isotropic Eliashberg theory in r²SCAN run on NbMo2C2 [R-3m], spin-orbit: if heavy finished: isotropic Eliashberg T_c = 8.9 K
isotropic Eliashberg theory in r²SCAN run on CaHgIn2 [I4/mmm] finished: isotropic Eliashberg T_c = 1.7 K
isotropic Eliashberg theory in r²SCAN run on DyIr2Si2 [P4/nmm] finished: isotropic Eliashberg T_c = 2.1 K
isotropic Eliashberg theory in PBEsol run on Y2NiGaGe5 [Amm2] finished: isotropic Eliashberg T_c = 1.1 K
isotropic Eliashberg theory in r²SCAN run on Rh4ZnSi2 [P4/mmm] finished: isotropic Eliashberg T_c = 0.0 K
Eliashberg theory (on r²SCAN's linear response, with PBEsol's spin-orbit correction) run on Nb12SnGe3 [Fm-3], spin-orbit: if heavy finished: isotropic Eliashberg T_c = 22.8 K, T_c (anisotropic Eliashberg, r2SCAN, any SOC correction included) = 25.1 K, electron-phonon coupling strength = 1.69, α²F-weighted log-average phonon energy from r2SCAN, including any correction for SOC = 15.4 meV, r2SCAN electronic specific heat coefficient γ, including any spin-orbit correction = 127.54 mJ/(mol K²), clean-limit London penetration depth (r2SCAN, with any spin-orbit correction) = 102 nm
isotropic Eliashberg theory in r²SCAN run on Rh2B [P63/mmc], spin-orbit: if heavy finished: isotropic Eliashberg T_c = 1.2 K